Calculated properties

With PBE0, we obtain for the Cu_{i}–Ga_{Si} pair in α-quartz silicon(IV) oxide [P3221] (remark: the host may rearrange around Ga_Si–Cu_i(-2); the host may rearrange around Cu_i(-1)) a complex binding energy (Ga_{Si} (q = -1) + Cu_{i} (q = -1) -> (Ga_{Si}-Cu_{i}) (q = -2), > 0 is attractive) of -0.23 eV.